{"compound": "Cs2MgF4", "space_group": "I4/mmm", "method": "DFT-r2SCAN", "E_form [eV per atom]": -3.34}
{"compound": "Al5As3O3", "space_group": "#25", "method": "SevenNet-0 (machine-learned potential)", "E_form [eV per atom]": -1.35}